Crystal; Space group; Functional; Unit cell volume [Å³]; Number of formula units Z; Volume per atom [Å³]
YScCS; P6_3mc, hexagonal; PET-OMat-S (machine-learned potential); 138.4; 2; 17.30